First-principles data

DFT-r2SCAN run on CsCl-type TiOs, 189Os Mössbauer spectrum finished: Os Mössbauer isomer shift with respect to the ¹⁸⁹Ir source = -1.02 mm/s, Os quadrupole interaction eQV_zz = 0.00 mm/s
DFT-r2SCAN run on LiMg₂OsH₇ in P6₃/mmc, 189Os Mössbauer spectrum finished: Os Mössbauer isomer shift with respect to the ¹⁸⁹Ir source = 0.07 mm/s
r2SCAN+rVV10 run on Cs2OsCl5F in I4mm, 189Os Mössbauer spectrum finished: Os Mössbauer isomer shift with respect to the ¹⁸⁹Ir source = 0.96 mm/s
DFT-r2SCAN run on RuOsTe₄ in P2/m, 189Os Mössbauer spectrum finished: Os Mössbauer isomer shift with respect to the ¹⁸⁹Ir source = 0.94 mm/s